Calculated properties

At the r²SCAN+rVV10 level, amorphous Si26Te74 (remark: a learned potential made the glass) shows a mass density ρm of 4.705 g/cm3, a Young's modulus of 17.817 GPa, a mean coordination number (MCN) of 2.550, a mean bond length ⟨d⟩ of 2.589 Å and an E_form of 0.038 eV per atom. According to r²SCAN+U, bismuth nickel oxide (BiNi4O8) (space group R-3, #148) has a DOS(EF) of 0.057 per eV per atom. At the HSE level, ThZnSiO (space group P4/nmm, #129) shows a formation energy of -1.75 eV per atom. According to r²SCAN+rVV10 shifted to the HSE06 gap, C22H28F2O9 (space group C2, #5) has a direct absorption onset at α = 1 μm⁻¹ of 5.00 eV, a computed energy difference ΔE (absorption onset minus band gap) of 0.00 eV, a direct absorption onset at α = 10 μm⁻¹ of 5.36 eV, a direct-transition absorption coefficient α(589 nm) of 0.00 per μm and a photovoltaic efficiency limit of a 0.5 μm film from direct optical transitions of 0.0 %. According to r²SCAN+rVV10 shifted to the HSE06 gap, CmAtBr2 (space group C2/m) has a zero-frequency electronic refractive index of 1.96, an electronic contribution to the dielectric constant of 3.86, a refractive index at a wavelength of 589 nm of 2.02, a long-wavelength Δn of 0.092, a Δn(589 nm) of 0.109 and a Vd of 23. At the r²SCAN with HSE06 band edges level, a magnesium dopant on a lithium site in lithium barium rhenium nitride (LiBa2ReN4) (space group P2_1/m, #11) shows an E_CBM - E(0/+1) of 0.05 eV. According to HSE, free holes in thallium samarium selenide (TlSmSe2) (space group R-3m, #166) has a Seebeck coefficient (1e+18 cm⁻³ doping, 300 K) of 325 μV/K, a Seebeck coefficient (1e+19 cm⁻³ doping, 300 K) of 146 μV/K and a Seebeck coefficient (1e+20 cm⁻³ doping, 300 K) of 42 μV/K. At the r²SCAN level, TeO2 (space group Fm-3m, #225) shows a total magnetic moment per atom of 0.00 μ_B/atom. According to r²SCAN, Ta2Mo intermetallic (space group I4/mmm, #139) has a dNN(Ta–Mo) of 2.77 Å. At the r²SCAN+U level, sodium gadolinium copper oxide (NaGdCu6O8) (space group Pm-3, #200) shows a sodium electric field gradient (Vzz) of 0.149 ×10²¹ V/m², an asymmetry parameter η of the Na EFG tensor of 0.76, an absolute value of the nuclear quadrupole coupling constant of sodium of 0.376 MHz, a highest ν_NQR(Na) of 0.205 MHz, a gadolinium electric field gradient (Vzz) of 0.89 ×10²¹ V/m² and an asymmetry parameter η of the Gd EFG tensor of 0.48. According to r²SCAN+rVV10, indium selenide (InSe) (space group C2/m, #12) has an exfoliation energy per unit area of 22.4 meV/Å^2, an E_exf of 135 meV per atom, an exfoliation energy of the unrelaxed monolayer of 28.5 meV/Å^2 and a single-layer ionization energy (IE) of 5.68 eV. According to r²SCAN, scandium rhodium germanide (ScRhGe) (space group P4/nmm, #129) has a plasma frequency of 3.12 eV, an rms band velocity at the Fermi level of 3.89 ×10⁵ m/s, a λ × ρ0 of 20.6 ×10⁻¹⁶ Ω m², a lowest Drude plasma frequency of 2.77 eV, a ħω_p (max) of 3.72 eV and a resistivity scaling figure of merit ρλ for the best axis of 16.2 ×10⁻¹⁶ Ω m². According to HSE, barium silver telluride (BaAg2Te2) (space group Pnma, #62) has a computed E_gap of 1.45 eV. According to r²SCAN + spin-orbit coupling, conduction-band electrons in 2H delafossite CuInO2 (remark: The undoped crystal's own electrons and holes change the coefficient by 10 μV/K or more up to 10¹⁸ per cm³ at 600 K and up to 10¹⁹ at 900 K, and the second set's often at heavier doping and lower temperature too. Those values hang on the gap, and on giving electrons and holes the same relaxation time. r2SCAN usually makes a gap too narrow. HSE06 gives these bands a gap of 1.68 eV) has a Seebeck coefficient (1e+18 cm⁻³ doping, 300 K) of -404 μV/K, a Seebeck coefficient (1e+19 cm⁻³ doping, 300 K) of -212 μV/K and a Seebeck coefficient (1e+20 cm⁻³ doping, 300 K) of -72 μV/K. According to r²SCAN, LaNiSb (space group F-43m) has a La 5d orbital occupancy per atom of 2.4, a band center ε_5d − E_VBM of occupied La states of -2.14 eV, a La 4f orbital occupancy per atom of 0.2, a band center ε_4f − E_VBM of occupied La states of -1.47 eV, a Ni 3d orbital occupancy per atom of 8.9 and a band center ε_3d − E_VBM of occupied Ni states of -1.25 eV. At the HSE level, copper interstitial migration in diamond-cubic C (neutral, unpaired electrons: 1) shows a migration energy Em for 3D transport of 0.12 eV. At the r²SCAN level, lanthanum rhodium boride (LaRhB) (space group P2_1/c, #14) shows a total magnetic moment per atom of 0.00 μ_B/atom. According to PET-OMat-S+D3(BJ) (machine-learned potential), scandium oxide (ScO2) (space group C2/m, #12) (+3% uniaxial deformation along [100]) has a min. optical phonon freq. at Γ (imag. as negative) of 195.2 cm⁻¹. According to r²SCAN, RuIrGa2 (space group P4/mmm) has a DOS within ~0.2 eV of EF of 0.321 states/eV per atom, a Fermi-surface average of vF of 7.067 10⁵ m/s, a shear modulus (VRH average) of 107.4 GPa, an isotropic Young's modulus in the Voigt–Reuss–Hill (VRH) scheme of 280.1 GPa, an elastic constant C11 of 379.1 GPa and an elastic constant C12 of 169.6 GPa. At the HSE level, calcium tantalum nitride (Ca2TaN3) (space group Cmc2_1, #36) shows an electronic contribution to the dielectric constant of 4.75, an optical index n of 2.18, a refractive index anisotropy (Δn) of 0.061, a sub-bandgap reflectance of 0.138 and an electronic part of the polarisability (αel) of 12.9 Å³ per formula unit. According to r²SCAN+rVV10, a neutral vacant potassium site in K3SbTe3 (space group P2_13, #198) has a vacancy-induced change in total magnetic moment of 0.91 μB. At the r²SCAN level, Sc6Co2Ag (space group Immm) shows a total magnetic moment per atom of 0.00 μ_B/atom. According to HSE, AuCu4In intermetallic (space group F-43m, #216) has a DOS within ~0.2 eV of EF of 0.336 states/eV per atom. According to r²SCAN, nickel zinc germanide (Ni2Zn2Ge) (space group P-3m1, #164) has a DOS within ~0.4 eV of EF of 0.442 states/eV per atom.